Simulation summary

| Compound | Space group | Method | Cell volume V [Å³] | Number of atoms in the cell | Volume per atom [Å³] |
|---|---|---|---|---|---|
| cubic AuAg₂Ge | F-43m | r²SCAN | 282.2 | 16 | 17.64 |